1. C4FeTb2 (Ibam): r²SCAN volume at 300 K 13.13 Å³/atom, density at 300 K 7.62 g/cm³, static bulk modulus 150 GPa, bulk modulus at 0 K 145 GPa, bulk modulus at 300 K 143 GPa, heat capacity at constant pressure at 300 K 128.1 J/(mol K)